DFT results

According to r²SCAN, rhombohedral CoPtNi5 in R3m (remark: another spin order may be lower) has a net moment per formula unit of 5.84 μB. According to r²SCAN, hexagonal Ti2Ta5B4N5 in P-6m2 has a net moment per formula unit of 0.00 μB.